First-principles data

## Sc3Rh4 in R-3, rhombohedral
DFT-r2SCAN results
unscreened plasma energy of free electrons: 2.82 eV
least unscreened plasma energy over polarisations: 2.75 eV
lowest plasmon: 10.53 eV
plasmonic quality −ε1/ε2 at 633 nm: 0.31
sunlight absorbed by an opaque piece: 41 %
daylight through a 10 nm film: 30 %

## Ba3Sr2Si2N6 in C2/c, monoclinic
DFT-r2SCAN results
remark: without LO-TO splitting
highest zone-center phonon frequency: 812 cm⁻¹